r2SCAN+rVV10 predicts that a VRh3(100) (Pm-3m)/CuInTe2(001) (I-42d) junction (remark: this method failed a lab check: work of separation) has a work of separation W_sep of 2.82 J/m². r2SCAN+rVV10 gives a Gd3GaO6(110) (Cmc21)/Si2N2O(110) (Cmc21) junction a work of separation W_sep of 2.25 J/m², a shortest interfacial contact distance of 1.59 Å and an interfacial dipole of -2.24 eV.